First-principles data

B2 CoFe (Pm-3m, #221) by PBEsol -> total spin moment per formula unit 4.52 μB
C4 Ti3 W1 (R-3m, #166) by r2SCAN -> net magnetic moment 0.00 μB per formula unit
B2 Co8 Ni1 Si4 (I-42m, #121) by r2SCAN -> net magnetic moment 6.77 μB per formula unit
Cl1 La1 Nb2 Ni1 O7 (P4/mmm, #123) by r2SCAN-L (remark: another spin order may be lower) -> net moment 2.00 μB/formula unit
Cu11 Sb3 (Amm2, #38) by r2SCAN -> magnetic moment per formula unit 0.00 μB
Cu2 Se3 Zr1 (C2/m, #12) by HSE06 -> total moment μ_tot 0.00 μB per formula unit
PbSnS2 (P21/m) by r2SCAN+rVV10 -> total moment μ_tot 0.00 μB per formula unit
Co2SbO6 (P-31m) by PBEsol -> total spin moment per formula unit 1.02 μB
B3 C2 Gd2 (Cmmm, #65) by HSE06 (remark: other calculations of this phase find no net moment) -> total magnetic moment per formula unit 14.44 μB
Co1 Ni2 Pt1 (P2/m, #10) by PBEsol (remark: another spin order may be lower) -> net moment per formula unit 3.53 μB
Au1 Pb1 Zr6 (Pm-3, #200) by r2SCAN -> total magnetic moment per formula unit 0.00 μB
Ga2 Ta1 Te5 (P-1, #2) by r2SCAN+rVV10 -> total magnetic moment per formula unit 0.00 μB
Bi1 Dy2 N1 (P4/nmm, #129) by r2SCAN (remark: 4f moments left out) -> net magnetic moment 0.00 μB per formula unit
PdNiAg2 (Pmmm) by PBEsol -> magnetic moment 0.45 μB/formula unit
Ba1 Fe2 O6 Sn1 (P4/mmm, #123) by r2SCAN+SOC (remark: another spin order may be lower) -> magnetic moment per formula unit 7.75 μB
Lu5Cr3O12 (P21/c) by r2SCAN+U -> net magnetic moment 0.00 μB/formula unit
K1 O5 V2 (Pmmn, #59) by PBEsol -> total spin moment per formula unit 0.00 μB
Ag2 Li2 Na1 (P4/mmm, #123) by r2SCAN -> net magnetisation per formula unit 0.00 Bohr magnetons